First-principles data

Calculations on W$_4$TeS$_7$ (space group Pm, no. 6) with r²SCAN+D3(BJ) yield a theoretical density of 7.740 g/cc, a mean NN distance of 2.435 Å, a unit-cell parameter a of 5.806 Å, a unit cell dimension b of 3.238 Å, a c of 12.43 Å and an interaxial angle β in the conventional cell of 93.52 °. With r²SCAN+rVV10, we obtain for melt-quenched amorphous 80.2La$_2$O$_3$·8.5Ta$_2$O$_5$·11.3HfO$_2$ (remark: a learned potential made the glass) a mass per unit volume of 6.55 g/cc. Calculations on zinc-blende boron arsenide with r²SCAN yield a theoretical density of 5.201 g/cc, a mean NN distance of 2.071 Å, a unit-cell parameter a of 4.784 Å and an average bond length from As to its 4 closest atoms of 2.071 Å. Experimentally, it has a density of 5.22 g/cm³ and a = 4.777 Å (cubic, 298 K). With r²SCAN, we obtain for molybdenum dinitride (space group P$\bar{6}$m2, no. 187) a theoretical density of 7.26 g/cc, an energy relative to competing phases of 41 meV per atom and a cohesive energy of the solid of 5.47 eV per atom. Calculations on Cs2HfGe2O6 (space group R-3m) with r²SCAN+rVV10 yield a theoretical density of 6.38 g/cc, an energy relative to competing phases of 11 meV per atom and a cohesive energy of the solid of 5.43 eV per atom. Calculations on a-W$_{75}$Al$_{18}$Ta$_7$ with r²SCAN (remark: a learned potential made the glass; some cells are partly ordered) yield a mass per unit volume of 15.9 g/cc. With r²SCAN+rVV10, we obtain for Ca$_2$Au$_{10}$Bi$_3$ (space group R3m, no. 160) a theoretical density of 14.13 g/cc, an energy relative to competing phases of 10 meV per atom, a cohesive energy of the solid of 3.68 eV per atom and a density of states at the Fermi level of 0.32 per eV per atom. With r²SCAN+rVV10, we obtain for InS (space group R-3m) a theoretical density of 5.22 g/cc and a cohesive energy of the solid of 3.47 eV per atom. As measured, InS (Pnnm) has a density of 5.18 g/cm³.